Q: What does r²SCAN give for Mg2Pd5Sb (Pbam)?
A: The palladium 4d occupation number per atom is 9.5, the EF-referenced center of mass of the occupied Pd 4d partial DOS is -3.26 eV, the antimony 5s occupation number per atom is 1.6, the EF-referenced center of mass of the occupied Sb 5s partial DOS is -10.65 eV, the antimony 5p occupation number per atom is 3.6 and the EF-referenced center of mass of the occupied Sb 5p partial DOS is -4.66 eV.

Task: estimate the r2SCAN+rVV10 result for GeSe3 (P-1).
Answer: cell volume per atom 29.5 Å³ per atom